In5GaAl2O12 (space group P1) by DFT-PBEsol → average electronic part of the relative permittivity 4.418, n_avg (long-wavelength limit, mean over directions) 2.102
CsHO (space group Cmc2₁) by AK13 → average electronic part of the relative permittivity 2.513, n_avg (long-wavelength limit, mean over directions) 1.585